Calculated properties

At the GGA-PBEsol level, KAs4O6I (space group P6/mmm) shows a lowest zone-center optical phonon frequency (negative if imaginary) of 40.12 cm⁻¹. According to PET-OMat-S (machine-learned potential), Ta3Mn3Ir3Al2Tl (space group Imm2) ((001) biaxial strain, ε_∥ = -2.25%, ε_⊥ = 0) has a lowest zone-center optical phonon frequency (negative if imaginary) of 97.71 cm⁻¹. According to r²SCAN, YNi4Si (space group Cmmm) has a lowest zone-center optical phonon frequency (negative if imaginary) of 112.2 cm⁻¹. According to HSE06, MgAlIn2 (space group I-4m2) ((001) in-plane biaxial strain of -1.5%) has a lowest zone-center optical phonon frequency (negative if imaginary) of 85.10 cm⁻¹.